Computed values

Th2S3-type Ti2O3 (Pnma) was studied in r²SCAN+U, where its vibrational contribution to the free energy at 50 K equals 74 meV per atom, its vibrational contribution to the free energy at 100 K equals 73 meV per atom, its vibrational contribution to the free energy at 200 K equals 68 meV per atom, its vibrational contribution to the free energy at 298 K equals 57 meV per atom, its vibrational contribution to the free energy at 600 K equals -13 meV per atom and its vibrational contribution to the free energy at 1000 K equals -160 meV per atom. Within r²SCAN+rVV10, bcc Li (100) on a monoclinic HfZrO₄ (001) [ferroelectric hafnia (100)] substrate is found to have a shortest film–substrate distance of 1.87 angstrom and an interface dipole (ID) of -0.69 eV.